First-principles data

r2SCAN predicts that Cr7MnSi16 (space group P4/mmm) has a cell volume V (Z = 1) of 278.2 Å³. MACE-MPA-0 (machine-learned potential) gives HfNbGe2O8 (space group P422) a cell volume V of 123.1 Å³ and a number of formula units Z of 1. r2SCAN predicts that Sr2ZnPBi (space group P21/m) has a cell volume V of 311.3 Å³, a number of formula units Z of 2 and a volume per atom of 31.13 Å³. PET-MAD-S 1.6 (machine-learned potential) gives YPt2Al (space group R-3m) a cell volume V (hexagonal axes, Z = 3) of 228.6 Å³.